DFT results

Task: estimate the r²SCAN + SOC result for Y2MnFe [R3m, #160].
Answer: orbital moments (spins along a, Fe) 0.049 μB